Simulation summary

DFT (r2SCAN) gives monoclinic Rb2InGe4As7 (space group #8) (remark: without scattering by electrons) a mean lattice thermal conductivity with one isotope of each element at 300 K by the Boltzmann equation in r2SCAN of 1.35 W/(m K).